{"compound": "MgNi2Al", "space_group": "P4/mmm", "method": "PBEsol+DMFT", "largest lasting magnetic moment of any d shell in the paramagnetic regime [Bohr magnetons]": 0.067, "largest instantaneous d-shell moment m_inst [Bohr magnetons]": 0.906, "quasiparticle mass enhancement factor m*/mb": 1.214}
{"compound": "orthorhombic NbCoPd", "space_group": "Cmcm, orthorhombic", "method": "r2SCAN", "V/N [Å3/atom]": 14.4}